First-principles data

Al<sub>2</sub>Se<sub>3</sub> (space group Cc), (001) biaxial strain, ε = +1%; DFT-r2SCAN; calculated minimum direct band gap: 2.524 eV [experimental value: unstrained Al2Se3 (α, monoclinic, Cc): band gap = 3.1 eV]